Calculated properties

Task: estimate the PBEsol result for ScAlO3 in P21/m (-3% biaxial strain in the (100) plane).
Answer: lowest Γ-point phonon frequency excluding acoustic modes (imaginary reported as negative) 116.7 cm-1, mean clamped-ion dielectric constant 3.577 and direction-averaged n(0) 1.891

Q: What does HSE06 give for the Be(Si)-Cl(C) associate in 4H-silicon carbide?
A: The magnetic moment (q = +1) is 0 Bohr magnetons, the magnetic moment (q = 0) is 1 Bohr magnetons and the magnetic moment (q = -1) is 0 Bohr magnetons.

Q: What does r²SCAN give for K3BaAc2O6 in C2/m?
A: The Vzz(Ba) is 14.9 ×10²¹ V/m², the EFG asymmetry parameter η at the Ba site is 0.24, the magnitude of the Ba quadrupole coupling constant is 85.0 MHz, the highest-frequency Ba NQR line is 42.9 MHz, the Vzz(Ac) is 44.7 ×10²¹ V/m² and the EFG asymmetry parameter η at the Ac site is 0.16.

Q: What does r²SCAN+rVV10 give for Na3PtSb2 in Immm, orthorhombic?
A: The unscreened free-carrier plasma energy ħω_p is 2.88 eV, the minimum unscreened plasma energy over polarizations is 1.25 eV, the lowest plasmon energy is 1.05 eV, the spectral width of the transmission window above the plasmon is 0.00 eV, the solar absorptance αs (opaque) is 63 % and the T_vis of a 10 nm film is 35 %.

Task: estimate the r²SCAN+SOC result for Ni3Ir in Pm-3m, cubic.
Answer: orbital magnetic moment of nickel with spins along the a axis 0.051 Bohr magnetons and orbital magnetic moment of iridium with spins along the a axis 0.134 Bohr magnetons

Q: What does r²SCAN give for MgPt2In2 in Pmmn, orthorhombic?
A: The Vzz(Mg) is 1.14 ×10²¹ V/m², the EFG asymmetry parameter η at the Mg site is 0.87, the magnitude of the Mg quadrupole coupling constant is 5.49 MHz and the highest-frequency Mg NQR line is 1.48 MHz.

Q: What does r²SCAN+rVV10 give for C5NCl5 in Pc, monoclinic?
A: The Vzz(N) is -8.75 ×10²¹ V/m², the EFG asymmetry parameter η at the N site is 0.07, the magnitude of the N quadrupole coupling constant is 4.33 MHz and the highest-frequency N NQR line is 3.32 MHz.

Q: What does HSE06 give for C2H12BI3N2 in P2_1/m, monoclinic?
A: The computed band-gap energy is 1.78 eV.

Q: What does HSE06 give for HfW2N in Cmmm, orthorhombic?
A: The lowest Γ-point phonon frequency excluding acoustic modes (imaginary reported as negative) is 99.73 cm-1.

Q: What does r²SCAN+U give for Sr7Cu4Tc6O21 in P2/c?
A: The magnetization M is 0.00 μ_B/atom.

Q: What does HSE06 give for a (110) film of YInBi2 (about 9 Å thick, with Sc for the outermost Y) (remark: doubtful)?
A: The density of electronic states g(E) within roughly 0.2 eV on either side of the Fermi level is 0.350 states/eV per atom.

Task: estimate the PBEsol result for Rh3Co4Ni in Pm, monoclinic (+2.25% shear strain between [100] and [010]).
Answer: magnetization M 1.06 μ_B/atom

Q: What does r²SCAN give for Ta4CoAl3 in Cm, monoclinic?
A: The average volume per atom is 16.3 Å3/atom.

Q: What does r²SCAN-L give for BaPt4Cd in F-43m, cubic?
A: The average volume per atom is 20.1 Å3/atom.

Task: estimate the r²SCAN+U result for NaCu2AcF8 in I422.
Answer: magnetization M 0.00 μ_B/atom

Q: What does r²SCAN give for Y5Cu2Sn in I4/mcm, tetragonal?
A: The mean Bader atomic volume of yttrium is 19.7 Å3, the mean Bader atomic volume of copper is 29.3 Å3 and the mean Bader atomic volume of tin is 44.3 Å3.